Calculated properties

- Zr2HfO6 [C2, No. 5]: PBE unit cell volume 455.3 Å³, number of formula units Z 2, volume per atom 25.30 Å³
- mercuric fluoride [Pnma, No. 62]: PET-MAD-S 1.6+D3(BJ) (machine-learned potential) unit cell volume (Z = 4) 153.9 Å³
- NbZrS4 [P2/m, No. 10]: optB88-vdW unit cell volume 126.4 Å³, number of atoms in the cell 6
- PbCs2GeI6 [P4/mmm, No. 123]: PET-OMAD-S (machine-learned potential) unit cell volume 445.0 Å³, number of formula units Z 1
- AlTi6Si [P-6m2, No. 187]: r2SCAN unit cell volume (Z = 1) 127.9 Å³
- ZrPbSr2O6 [Fm-3m, No. 225]: r2SCAN unit cell volume (40 atoms) 587.6 Å³, volume per atom 14.69 Å³
- scandium arsenate [P2/c, No. 13]: HSE06 unit cell volume (Z = 2) 123.0 Å³
- MgCd2O3 [P3m1]: PBEsol unit cell volume 176.6 Å³, number of atoms in the cell 12
- Cd4HgO5 [I4/m, No. 87]: r2SCAN unit cell volume 266.0 Å³, number of formula units Z 2
- Zn2Cd2Se3S [Fmm2, No. 42]: PBEsol unit cell volume (32 atoms) 777.9 Å³, volume per atom 24.31 Å³
- YAgCs2Br6 [I4/m, No. 87]: HSE06 unit cell volume 728.4 Å³, number of formula units Z 2
- SnSi3 [Imm2]: r2SCAN unit cell volume 374.2 Å³, number of formula units Z 4
- Mn2PbCl6 [P-31m, No. 162]: PET-OMat-S (machine-learned potential) unit cell volume 236.3 Å³, number of formula units Z 1
- AlGa2ScO6 [P-6m2, No. 187]: PBE unit cell volume 109.2 Å³, number of formula units Z 1
- CoAl2 [Fddd]: PET-OMat-S (machine-learned potential) unit cell volume 671.2 Å³, number of atoms in the cell 48
- IrWO4 [Cmmm, No. 65]: r2SCAN unit cell volume (12 atoms) 133.7 Å³
- CuBiS2 [P-3m1, No. 164]: r2SCAN unit cell volume (Z = 4) 356.0 Å³
- Ti5La5KO18 [R3, No. 146]: r2SCAN unit cell volume (hexagonal axes) 1061 Å³, number of atoms in the cell 87, volume per atom 12.20 Å³
- Sn4Pd4Ti3Zr [P-43m, No. 215]: r2SCAN unit cell volume 241.4 Å³, number of formula units Z 1
- ScGaTa2O8 [Cm]: SevenNet-0 (machine-learned potential) unit cell volume 315.0 Å³, number of formula units Z 2
- Cu4AuZr [P6/mmm, No. 191]: r2SCAN unit cell volume (6 atoms) 87.12 Å³
- Mg2Zn3S2Se3 [Imm2]: PET-OMat-S (machine-learned potential) unit cell volume 468.4 Å³, number of formula units Z 2
- Mn2FeSn3 [Cmmm]: PBEsol unit cell volume (Z = 2) 210.9 Å³
- VWSe2Te2 [P-6m2]: rev-vdW-DF2 unit cell volume 136.3 Å³, number of atoms in the cell 6
- Y4GeS3 [R-3m, No. 166]: r2SCAN unit cell volume (hexagonal axes, 24 atoms) 537.1 Å³
- LiNi3O4 [Cmmm]: r²SCAN+U unit cell volume (Z = 2) 141.0 Å³
- InNi2 [Fd-3m, No. 227]: r2SCAN unit cell volume 326.3 Å³, number of formula units Z 8, volume per atom 13.60 Å³
- η-carbide Al2NiTi3C: r2SCAN unit cell volume (Z = 16) 1485 Å³
- Mg4VO5 [I4/mmm]: r²SCAN+U unit cell volume 189.8 Å³, number of formula units Z 2
- CsGeBiI6 [P312, No. 149]: HSE06 unit cell volume (Z = 1) 467.4 Å³
- GaIn3Cu2 [P-4m2, No. 115]: r2SCAN unit cell volume 117.8 Å³, number of atoms in the cell 6, volume per atom 19.64 Å³
- Ga3InS4 [Cm, No. 8]: r²SCAN+D3(BJ) unit cell volume (16 atoms) 363.0 Å³